Computed values

Ho4O5Cl2 (R-3m) by r2SCAN → clamped-ion dielectric permittivity ε(∞) 3.66
WSSe (P-6m2), ordering with P-6m2 symmetry, 35% of pairs unlike by PBE+D3(BJ) → mass density 8.778 g/cm³, mean nearest-neighbour distance 2.463 Å, a-axis length 3.215 Å, lattice parameter c 24.93 Å
LiReO4 (P-43m) by PBE → mass density 5.09 g/cm³, decomposition energy (negative if stable) 65 meV/atom, cohesive energy of the solid 5.53 eV per atom; vs lab value: LiReO4 (phase not stated): density 4.61 g/cm³
ordered W0.25Mo0.75Se2 (P-6m2), neutral Se-site vacancy (site 4 of 4), supercell of 48 atoms by HSE06@PBE → calculated maximum gap around the Fermi energy 0.775 eV, calculated occupied-unoccupied gap 0.775 eV